Computed values

NaLiBeF4 (space group P63) by r2SCAN -> volume of the conventional unit cell 170.1 Å³, number of atoms in the cell 14
Mo2GaC (space group P-6m2) by r2SCAN -> volume of the conventional unit cell (Z = 1) 52.10 Å³
Y5Sc3As2P6 (space group R-3m) by HSE06 -> volume of the conventional unit cell (hexagonal axes, 48 atoms) 1037 Å³, volume per atom 21.60 Å³
beta-silicon nitride by SG4 -> volume of the conventional unit cell 145.7 Å³, number of atoms in the cell 14, volume per atom 10.41 Å³
Ni8Ir3 (space group C2/m) by r2SCAN -> volume of the conventional unit cell 257.0 Å³, number of formula units Z 2
Li3ZnInGe2 (space group R3m) by r2SCAN+rVV10 -> volume of the conventional unit cell (hexagonal axes, 42 atoms) 711.1 Å³
rhodium vanadate (space group I41md) by r2SCAN -> volume of the conventional unit cell 242.9 Å³, number of formula units Z 4
Cs2HgGeSe4 (space group I-42m) by PET-OMAD-S (machine-learned potential) -> volume of the conventional unit cell 501.8 Å³, number of atoms in the cell 16
L10 PdAu (space group P4/mmm) by r2SCAN -> volume of the conventional unit cell (Z = 1) 32.32 Å³
Mg3LaY2Ag3 (space group Amm2) by PET-OMat-S (machine-learned potential) -> volume of the conventional unit cell (18 atoms) 442.8 Å³
Ti4CdAg (space group Pmmn) by PBEsol -> volume of the conventional unit cell (12 atoms) 205.0 Å³, volume per atom 17.08 Å³
KRb3F8 (space group Immm) by PBEsol -> volume of the conventional unit cell 432.6 Å³, number of formula units Z 2
KAuS2 (space group Pmmm) by HSEsol -> volume of the conventional unit cell (Z = 1) 102.6 Å³
ZrPd2Ga (space group P63/mmc) by r2SCAN -> volume of the conventional unit cell 136.4 Å³, number of formula units Z 2
W3Be4B4 (space group Immm) by r2SCAN -> volume of the conventional unit cell 195.1 Å³, number of formula units Z 2
NiSc2O4 (space group P-1) by r2SCAN+U -> volume of the conventional unit cell 234.2 Å³, number of atoms in the cell 21
ordered SnSe1.75S0.25 (space group P3m1) by rVV10 -> volume of the conventional unit cell (12 atoms) 319.2 Å³
InGaNAs (space group R3m) by PBE -> volume of the conventional unit cell (hexagonal axes) 236.2 Å³, number of formula units Z 3
Ag3In4 (space group Amm2) by PBEsol -> volume of the conventional unit cell (14 atoms) 294.8 Å³
CsSn2Cl5 (space group I4/mcm) by r2SCAN+rVV10 -> volume of the conventional unit cell (32 atoms) 961.0 Å³
AgCu5 (space group Amm2) by PBEsol -> volume of the conventional unit cell (12 atoms) 147.7 Å³
Cu4Ni2Sn3Sb3 (space group R32) by WC -> volume of the conventional unit cell (hexagonal axes, 36 atoms) 650.5 Å³, volume per atom 18.07 Å³
LaV2Si2C (space group P4/mmm) by r2SCAN -> volume of the conventional unit cell (Z = 1) 93.54 Å³
Au2ZnHfS4 (space group I-42m) by PBEsol -> volume of the conventional unit cell (16 atoms) 347.8 Å³
B19 TiPt (space group Pmma) by PBEsol -> volume of the conventional unit cell (Z = 2) 60.37 Å³, volume per atom 15.09 Å³
ordered AlSe0.5S0.5 (space group P-6m2) by PBE+D3(BJ) -> volume of the conventional unit cell (8 atoms) 183.7 Å³
SnMgO2 (space group Imma) by vdW-DF-C09 -> volume of the conventional unit cell (Z = 4) 262.4 Å³
Y4S2TeSeH4 (space group C2/m) by r2SCAN -> volume of the conventional unit cell 400.5 Å³, number of atoms in the cell 24, volume per atom 16.69 Å³
CuAg2C3N3Se2S (space group Cm) by r2SCAN -> volume of the conventional unit cell 533.7 Å³, number of formula units Z 2
UCu2Ge2 (space group I4/mmm) by PBEsol -> volume of the conventional unit cell (Z = 2) 162.2 Å³
HfNi6Ge6 (space group P6/mmm) by r2SCAN -> volume of the conventional unit cell (Z = 1) 171.8 Å³
CuPt-ordered InAlP2 by CHGNet 0.3.0 (machine-learned potential) -> volume of the conventional unit cell (hexagonal axes) 276.7 Å³, number of formula units Z 3, volume per atom 23.06 Å³